[DFT (r2SCAN)] Au2V3 (I4/mmm): resistivity–mean free path product along the worst axis = 24.3 ×10⁻¹⁶ Ω m²